DFT results

## HfCuAu (P4/mmm, no. 123)
DFT-r2SCAN results
EFG asymmetry parameter η at the Cu site: 0.00

## InGaZnO4 (P2/m, no. 10), (Al_Ga–v_O) defect complex, ordered arrangement of the alloy atoms
DFT-HSE06 results
metastable ε(1+/2+) − Ev: 2.85 eV
metastable Ec − ε(1+/2+): 0.13 eV
metastable ε(0/1+) − Ev: 2.23 eV
metastable Ec − ε(0/1+): 0.75 eV

## Li2FeCrO4 (P-1, no. 2)
r²SCAN+U results
energy above the convex hull: 12 meV per atom
ρ: 4.32 g/cc

## C13H12Cl2O5 (P21, no. 4)
r²SCAN+rVV10 results
Cl 3p electron count per atom (filled states): 5.1
occupied Cl 3p band centre relative to the VBM: -3.04 eV

## Ca3MgTe4 (I4/mmm, no. 139)
HSE06 with spin-orbit coupling results
theoretical VBM–CBM gap: 1.33 eV

## Ca8Ir2Pt (Cm, no. 8)
DFT-r2SCAN results
total DOS at the Fermi energy calculated with SOC: 0.63 per eV per atom
E_coh (SOC): 3.50 eV/atom

## YInTeO6 (P312, no. 149)
DFT-r2SCAN results
remark: without LO-TO splitting
highest phonon wavenumber at q = 0 (without LO–TO splitting): 708 1/cm

## NaSr5Ni6Ir2Zn2Si2 (P-3m1)
r²SCAN+rVV10 results
shear modulus G: 18 GPa
Young's modulus: 48 GPa